Simulation summary

Ca2 Ga6 Sr1 (P6/mmm) by r²SCAN → bulk modulus K 49 GPa
O9 Po3 W1 (R-3) by an optimally tuned hybrid with spin-orbit coupling → calculated bandgap energy 3.91 eV